First-principles data

Task: estimate the r2SCAN+rVV10 result for Ba3InAs3 [Cmce].
Answer: energy separation ΔE to the next valence band 0.00 eV

Task: estimate the r2SCAN meta-GGA result for RaZnOS [#63].
Answer: energy separation ΔE to the next valence band 0.28 eV

Q: What does r2SCAN+rVV10 give for Li2AgBr3 [#44]?
A: The energy separation ΔE to the next valence band is 0.15 eV.

Q: What does r2SCAN+rVV10 give for Rb4ICl3 [I4/mmm]?
A: The energy separation ΔE to the next valence band is 0.00 eV.

Task: estimate the r2SCAN meta-GGA result for Ba5Sb2O10 [Cmc21].
Answer: energy separation ΔE to the next valence band 0.00 eV

Task: estimate the r2SCAN meta-GGA result for NH4Ge3O4(BO4) [#2].
Answer: energy separation ΔE to the next valence band 0.02 eV

Task: estimate the r2SCAN meta-GGA result for PtAlTaO6 [#102].
Answer: energy separation ΔE to the next valence band 0.00 eV

Q: What does r2SCAN meta-GGA give for barium hexagallate [#186]?
A: The energy separation ΔE to the next valence band is 0.00 eV.

Q: What does r2SCAN meta-GGA give for perovskite cesium calcium hydride [#221]?
A: The energy separation ΔE to the next valence band is 0.00 eV.

Task: estimate the r2SCAN meta-GGA result for Fr2NaRh3F12 [R-3m].
Answer: energy separation ΔE to the next valence band 0.00 eV

Q: What does r2SCAN meta-GGA give for tricalcium magnesium disilicate [#15]?
A: The energy separation ΔE to the next valence band is 0.00 eV.

Task: estimate the r2SCAN+rVV10 result for RbSe3S [#2].
Answer: energy separation ΔE to the next valence band 0.83 eV

Task: estimate the r2SCAN+rVV10 result for CsHgBr3 [#152].
Answer: energy separation ΔE to the next valence band 0.22 eV

Q: What does r2SCAN meta-GGA give for Mg2AlVO6 [#146]?
A: The energy separation ΔE to the next valence band is 0.00 eV.

Task: estimate the r2SCAN meta-GGA result for orthorhombic barium fluoride.
Answer: energy separation ΔE to the next valence band 0.00 eV

Task: estimate the r2SCAN+rVV10 result for KAgSiAs2 [Cmme].
Answer: energy separation ΔE to the next valence band 0.69 eV